Computed values

Crystal; Space group; System; Method; Remark; Result; observed
TbZnSn2; P4/nmm; -; DFT (r2SCAN); -; states at Fermi level with spin-orbit coupling 0.39 per eV per atom; -
monoclinic BaAg(CO3)2; C2/c; -; DFT (r2SCAN); -; "elastic constant (C44) 15.6 GPa; elastic constant (C55) 22.2 GPa; elastic constant (C66) 26.3 GPa; elastic constant (C15) -17.8 GPa; elastic constant (C25) -11.1 GPa; elastic constant (C35) -5.5 GPa"; -
monoclinic Ag3In2GaO6; C2/m; -; DFT (PBEsol); -; mean electron effective mass 0.30 electron masses; -
melt-quenched amorphous B0.53Mg0.47O0.57N0.46; -; -; r2SCAN+rVV10; a learned potential made the glass; "harmonic heat capacity (500 K) 1.20 J/(g K); harmonic heat capacity (600 K) 1.28 J/(g K)"; -
tetragonal AuInTe2; I-42m; -; mBEEF; -; volume 36 Å³ per atom; -
orthorhombic Ni8Si2P; Immm; -; DFT (r2SCAN); -; "interband ε2 (3 eV) 9.6; interband ε2 (5 eV) 7.4"; -
orthorhombic NiPt; Pmma; -; DFT (PBEsol); -; "current weighted mean free path at 300 K 18 nm; currents spin polarisation towards the majority 65 %"; -
tetragonal LaZr2Zn; P4mm; -; DFT (r2SCAN); -; bulk modulus 62 GPa; -
tetragonal AgCuAl2Te4; I-4; -; r2SCAN + SOC; -; "undoped conductivity over relaxation time (a, 900 K) 0.00046 ×10¹⁸ per Ω m s; undoped conductivity over relaxation time (c, 900 K) 0.00044 ×10¹⁸ per Ω m s"; -
cubic NbV2Mo; F-43m; -; DFT (PBEsol); -; "density of states within about 0.2 eV of the Fermi level 1.311 states/eV per atom; mean Fermi velocity 4.323 10⁵ m/s; shear modulus (Hill average) 38.13 GPa; Young's modulus (Hill average) 107.8 GPa; elastic constant C11 311.4 GPa; elastic constant C12 157.7 GPa"; -
amorphous Sn42In33Zn25 oxide; -; -; r2SCAN+rVV10; a learned potential made the glass; "density 6.482 g/cm³; Young's modulus 112.341 GPa; mean coordination of the cations 5.415; mean bond length 2.083 Å; formation energy -1.735 eV/atom"; -
tetragonal TaP(001)/TaN(10-10) [P-6m2] interface; -; -; r2SCAN+rVV10; -; shortest distance across 2.03 Å; -
monoclinic CdSO4·H2O; P21/c; N substituting for O, Wyckoff position 4e at (0.28, 0.1, 0.23); r2SCAN with HSE06 band edges; -; "transition level above valence band (+1/0) 1.89 eV; transition level below conduction band (+1/0) 3.74 eV; transition level above valence band (0/-1) 2.12 eV; transition level below conduction band (0/-1) 3.50 eV"; -
hexagonal Ac3AgSiS7; P63; -; DFT (r2SCAN); -; "electrons per atom (filled shells, S 3p) 4.7; band centre from the valence band top (filled shells, S 3p) -1.96 eV"; -
melt-quenched amorphous SiO2-CaO (43 mol% CaO, balance SiO2); -; -; r2SCAN+rVV10; a learned potential made the glass; "electronic dielectric constant 2.59; static dielectric constant 8.08"; -
hexagonal MgFe3Ru3P4; P-6m2; 99Ru Mössbauer spectrum; DFT (r2SCAN); -; isomer shift against Ru metal (Ru) -0.46 mm/s; -
YGe; P63/mmc; started as NiAs type; DFT (PBEsol); -; calculated band gap 0.0 eV; YGe (Cmcm): band gap = 0 eV (metallic, no gap)
SrNiZnAl2; I4mm; -; HISS; -; lowest optical phonon at the zone centre (negative if imaginary) 115.3 cm⁻¹; -
tetragonal HgZn4Se5; I-4; -; hybrid DFT (HSE06); -; calculated least direct gap 1.84 eV; -
monoclinic Ti6CO2N3; C2/m; -; DFT (r2SCAN); -; "states at the Fermi level per eV per atom of its element (Ti 3d) 0.80; states at the Fermi level per eV per atom of its element (C 2p) 0.098; states at the Fermi level per eV per atom of its element (O 2p) 0.10; states at the Fermi level per eV per atom of its element (N 2p) 0.073"; -
Cu2NiSe2; Ibam; -; DFT (r2SCAN); -; formation energy -0.1 eV per atom; -
cubic Fr2RbGdCl6; Fm-3m; -; r2SCAN+rVV10; -; net magnetic moment 0.7 μB per atom; -
orthorhombic Na5MnI8; Cmmm; -; r2SCAN+U+rVV10; -; magnetisation 0.094 T; -
epsilon-hafnium(II) hydride; I4/mmm; -; r2SCAN + SOC; The undoped crystal's own electrons and holes change the coefficient by 10 μV/K or more up to 10²¹ per cm³ at 300 K, up to 10²¹ at 600 K and up to 10²¹ at 900 K, and the second set's often at heavier doping and lower temperature too. Those values, of which some even have their sign reversed, hang on the overlap, and on giving electrons and holes the same relaxation time. r2SCAN can close a real gap. HSE06 gives these bands no gap; "undoped Seebeck coefficient with scattering by density of states (300 K) -9 μV/K; undoped Seebeck coefficient with scattering by density of states (600 K) -22 μV/K; undoped Seebeck coefficient with scattering by density of states (900 K) -30 μV/K"; -
Li5La5Si4N12; P-4b2; self-trapped hole; DFT (r2SCAN); -; "trapping energy 0.30 eV; level above valence band 0.76 eV; distortion energy 0.46 eV; hopping barrier 0.10 eV"; -
rhombohedral CaY3ZnInSe8; R3m; -; hybrid DFT (HSE06); -; "calculated least direct gap 0.83 eV; calculated band gap with spin-orbit coupling 0.72 eV"; -
C4H10CaN8O6; P-1; -; r2SCAN+rVV10; -; "electrons per atom (filled shells, C 2p) 2.1; band centre from the valence band top (filled shells, C 2p) -6.24 eV; electrons per atom (filled shells, O 2p) 5.0; band centre from the valence band top (filled shells, O 2p) -4.21 eV; electrons per atom (filled shells, N 2p) 3.2; band centre from the valence band top (filled shells, N 2p) -4.94 eV"; -
trigonal LiTlMnBr6; P312; -; r2SCAN+U+rVV10; -; sizes of spin moments (with spin-orbit coupling, Mn) 4.51 μB; -
trigonal SrCuTeO6; P312; -; DFT (r2SCAN); -; mean electron effective mass 7.70 electron masses; -
monoclinic Ba2Pt2Ge; C2/c; -; DFT (r2SCAN); -; "field gradient Vzz (Ba) -15.3 ×10²¹ V/m²; field gradient's asymmetry (Ba) 0.90; quadrupole coupling size (Ba) 87.2 MHz; highest NQR line (Ba) 49.2 MHz; field gradient Vzz (Ge) 2.28 ×10²¹ V/m²"; -
CrO3; Pnma; -; r2SCAN+rVV10; -; "elastic constant (C44) 9.8 GPa; elastic constant (C55) 23.0 GPa; elastic constant (C66) 14.1 GPa"; -
orthorhombic La3RuSn2; Pnma; -; DFT (r2SCAN); -; volume 30 Å³ per atom; -